Compound  Space group  Functional  Powder d<sub>eff</sub> [pm/V]  Maximum second-order NLO coefficient d for co-polarized fundamental and SH waves [pm/V]
alpha-cristobalite GeO<sub>2</sub>  P4<sub>1</sub>2<sub>1</sub>2  r2SCAN meta-GGA  0.00  0.00